r²SCAN+rVV10 run on TaO₂Cl₂ [P2/c] finished: magnetic moment = 0.00 μB per formula unit
r²SCAN+U run on CoPdZrO₆ [P1̄] finished: magnetic moment = 0.00 μB per formula unit
r2SCAN meta-GGA run on V₄TcRu [Cmmm] finished: magnetic moment = 0.00 μB per formula unit
HSE06+D3 run on MnO₃Cl [Cmc2₁] finished: magnetic moment = 0.00 μB per formula unit
r2SCAN meta-GGA run on KGdTe₂ [R3̄m] finished: magnetic moment = 0.00 μB per formula unit
DFT (PBEsol) run on Bi₂GeO₅ [Cmc2₁] finished: magnetic moment = 0.00 μB per formula unit
r2SCAN meta-GGA run on Mn₂Al₂Ge [C2/m] finished: magnetic moment = 0.00 μB per formula unit
MS2 run on KOs₂O₆ [Fd3̄m] finished: magnetic moment = 0.00 μB per formula unit
r²SCAN+U run on Co₃O₅ [C2/c] (remark: the magnetic order is undecided) finished: magnetic moment = 1.00 μB per formula unit
DFT (PBE) run on HfZrCl₈ [P2] finished: magnetic moment = 0.00 μB per formula unit
r2SCAN meta-GGA run on HfNb₅B₆ [C2/m] finished: magnetic moment = 0.00 μB per formula unit
r²SCAN+rVV10 run on CuSiSO₂ [Pmc2₁] (remark: doubtful: the k-mesh, or the interpolation on it, may be too coarse) finished: magnetic moment = 0.4 μB per formula unit
DFT (PBE) run on UFe2Si2 [I4/mmm] finished: magnetic moment = 0.00 μB per formula unit
r2SCAN meta-GGA run on Ba7Bi8O24 [R32] finished: magnetic moment = 0.00 μB per formula unit
r2SCAN meta-GGA run on Ti₂CrPd [Fm3̄m] finished: magnetic moment = 0.00 μB per formula unit
PBE0 run on YbClF [P4/nmm] finished: magnetic moment = 0.00 μB per formula unit